Task: estimate the r²SCAN result for rhombohedral Li₄CeY₃S₈ (R3̄m, rhombohedral).
Answer: conventional cell volume (hexagonal axes) 1007 Å³ and number of formula units Z 3

Q: What does r2SCAN+rVV10 give for rhombohedral BiHgO₃ (R3, rhombohedral)?
A: The cell volume (hexagonal axes, Z = 6) is 439.5 Å³ and the volume per atom is 14.65 Å³.

Q: What does GGA-PBEsol give for CaTiN2 (Pmmn)?
A: The cell volume V (Z = 2) is 104.7 Å³ and the volume per atom is 13.08 Å³.

Task: estimate the DFT-LDA result for beta-GaS.
Answer: unit cell volume 167.0 Å³ and number of atoms in the cell 8